{"formula": "triclinic ZnNiP2O7", "sg": "P-1", "xc": "r2SCAN+U", "electron density of states mass [m_e]": 19, "effective density of conduction states at 300 K [per cm³]": 2.2e+21, "distance to the next conduction band of its spin [eV]": 0.00, "hole mass [m_e]": 6.1, "hole density of states mass [m_e]": 6.7, "effective density of valence states at 300 K [per cm³]": 4.4e+20}
{"formula": "orthorhombic K2NaInAs2", "sg": "Ibam", "case": "electrons as charge carriers", "xc": "HSE06 + spin-orbit coupling", "highest power factor over relaxation time (with a coefficient of at least 100 microvolt per K, 600 K) [×10¹⁰ W/(m K² s)]": 4.2}
{"formula": "orthorhombic C2H4S2", "sg": "Pna21", "case": "+0.75% shear strain between [010] and [100]", "xc": "r2SCAN+D3(BJ)", "shear stress [GPa]": 0.015}
{"formula": "orthorhombic BaSr2Al2Ge2", "sg": "Immm", "xc": "phonons alone in r2SCAN, at 300 K", "mean free path of electrons at 300 K in r2SCAN [nm]": 6.7}
{"formula": "tetragonal Cs2US4", "sg": "I4/mmm", "xc": "r2SCAN+rVV10 shifted to the HSE06 gap", "calculated onset above band gap [eV]": 0.06, "onset of direct absorption at 10 per μm [eV]": 1.53, "efficiency of an ideal solar cell 0.5 μm thick by direct absorption [%]": 31.3}
{"formula": "orthorhombic Ba2YInSe5", "sg": "Cmc21", "xc": "r2SCAN+rVV10", "vibrational free energy (50 K) [meV/atom]": 21, "vibrational free energy (100 K) [meV/atom]": 15, "vibrational free energy (200 K) [meV/atom]": -11, "vibrational free energy (298 K) [meV/atom]": -49, "vibrational free energy (600 K) [meV/atom]": -208, "vibrational free energy (1000 K) [meV/atom]": -480}
{"formula": "Ag5In", "sg": "R3m", "case": "Hg substituting for In, 1 in 4", "xc": "HSE", "remark": "doubtful: it includes the strain energy of another functional's geometry", "substitution energy [eV]": -0.02}
{"formula": "triclinic C32H22As2N4O2", "sg": "P-1", "xc": "r2SCAN+rVV10", "distance to the next valence band [eV]": 0.13}
{"formula": "MoPt", "sg": "Pmma", "case": "+3.6% shear strain between [010] and [001]", "xc": "PET-OMAD-S (machine-learned potential)", "remark": "without LO-TO splitting", "top optical phonon [cm⁻¹]": 223}
{"formula": "orthorhombic ZrW2N4(1 1 0) surface", "sg": "Pnnm", "xc": "r²SCAN", "surface energy [J/m²]": 2.42}
{"formula": "NaLaScSbO6", "sg": "P21", "xc": "HSE", "energy of formation [eV per atom]": -2.69}
{"formula": "trigonal ordered In0.25Ga0.75As", "sg": "P3m1", "case": "neutral gallium vacancy (site 2 of 3), 32-atom cell", "xc": "HSE", "calculated widest gap near the Fermi level [eV]": 0.564, "calculated gap between filled and empty levels [eV]": 0.000, "measured": "In0.25Ga0.75As (alloy, F-43m): band gap = 1.18 eV (film, strained on GaAs, optical measurement)"}
{"formula": "orthorhombic ZrSi2", "sg": "Cmcm", "xc": "r²SCAN", "field gradient Vzz (Zr) [×10²¹ V/m²]": -1.16, "field gradient's asymmetry (Zr)": 0.39, "quadrupole coupling size (Zr) [MHz]": 4.93, "highest NQR line (Zr) [MHz]": 1.44}
{"formula": "trigonal LaSnSbO6", "sg": "P-31c", "xc": "TM", "mean electron mass [electron masses]": 0.42}
{"formula": "monoclinic NbOI3", "sg": "C2", "case": "at 300 K", "xc": "r2SCAN+rVV10", "cubic forces at classical thermal displacements percent of harmonic": 18, "four phonon percent of heat carrying phonons scattering": 16, "tunnelling percent of conductivity": 3}
{"formula": "trigonal ZnAl2", "sg": "P-3m1", "xc": "r²SCAN", "energy of formation [eV per atom]": 0.03}
{"formula": "triclinic C16H18ClNO", "sg": "P-1", "xc": "HSE", "calculated least direct gap [eV]": 3.92, "calculated band gap with spin-orbit coupling [eV]": 3.92}
{"formula": "MoN contact on AlN (0001)", "xc": "r2SCAN with HSE06 band edges", "remark": "this method failed its lab check", "electron barrier [eV]": 2.89, "hole barrier [eV]": 2.72}
{"formula": "rhombohedral Na2Pt3In", "sg": "R-3m", "xc": "r²SCAN", "wavelength (dip in reflectance) [nm]": 440, "reflectance (dip in reflectance) [%]": 53}
{"formula": "tetragonal MnFe2PtN", "sg": "P4/mmm", "xc": "r2SCAN + spin-orbit coupling", "orbital moments (spins along c, Pt) [μB]": 0.102, "orbital moments (spins along c, N) [μB]": 0.002}
{"formula": "monoclinic La2Cu3Ga2", "sg": "C2/m", "xc": "r²SCAN", "states at the Fermi level per eV per atom of its element (La 5d)": 1.20, "states at the Fermi level per eV per atom of its element (La 4f)": 0.10, "states at the Fermi level per eV per atom of its element (Cu 3d)": 0.13, "states at the Fermi level per eV per atom of its element (Ga 4s)": 0.044, "states at the Fermi level per eV per atom of its element (Ga 4p)": 0.73}
{"formula": "Li3AlF6", "sg": "Pna21", "xc": "r²SCAN", "largest longitudinal e [C/m²]": 0.21, "largest longitudinal d [pC/N]": 2.1, "largest shear d [pC/N]": 4.2, "size of hydrostatic d [pC/N]": 1.2, "largest longitudinal g [mV m/N]": 30.8, "largest thickness coupling k2 [%]": 0.5}
{"formula": "Tl3Nd2YTe6", "sg": "C2/m", "xc": "r2SCAN+rVV10", "nearest neighbours (Y–Te) [Å]": 3.10, "nearest neighbours (Nd–Te) [Å]": 3.17, "nearest neighbours (Tl–Te) [Å]": 3.42}
{"formula": "K3AuBr2", "sg": "I4/mmm", "xc": "r2SCAN+rVV10", "energy above hull [meV/atom]": 49, "cohesive energy [eV/atom]": 2.95, "density [g/cm³]": 3.73, "formation energy with spin-orbit coupling [eV/atom]": -1.336}
{"formula": "tetragonal MgNi9Sb2", "sg": "P4/mmm", "xc": "r²SCAN", "magnetisation [T]": 0.073, "spin polarisation at Fermi level [%]": -40}
{"formula": "Y4Ru3Pd", "sg": "P4/mmm", "xc": "r²SCAN", "field gradient Vzz (Y) [×10²¹ V/m²]": 0.79, "field gradient's asymmetry (Y)": 0.89, "field gradient Vzz (Pd) [×10²¹ V/m²]": 1.17, "field gradient's asymmetry (Pd)": 0.00, "quadrupole coupling size (Pd) [MHz]": 18.7, "highest NQR line (Pd) [MHz]": 5.62}
{"formula": "ordered Hf0.5Zr0.5O2", "sg": "Pc", "case": "oxygen self-interstitial next to fluorine substituting for oxygen, an ordered alloy", "xc": "HSE", "remark": "F_O–O_i(-1) has rearranged away from the named sites", "binding energy (positive if they attract) (F_O(+1) + O_i(-2) → F_O–O_i(-1)) [eV]": 0.98}
{"formula": "Y6Co2Sn", "sg": "Immm", "xc": "r²SCAN", "magnetisation [T]": 0.009, "spin polarisation at Fermi level [%]": 13}
{"formula": "triclinic BaCu2(PO4)2", "sg": "P-1", "xc": "r²SCAN", "bulk modulus [GPa]": 58}
{"formula": "monoclinic NbW3S8", "sg": "Pm", "case": "2D form, 2 layers", "xc": "rVV10", "cleavage energy [J/m²]": 0.51}
{"formula": "tetragonal Ag4AuZn5", "sg": "P4/mmm", "xc": "r²SCAN", "resistivity times mean free path along worst axis [×10⁻¹⁶ Ω m²]": 10.1}
{"formula": "monoclinic AgHgVO4(0 1 0) surface", "sg": "C2/c", "xc": "r²SCAN", "surface ionization energy [eV]": 5.95}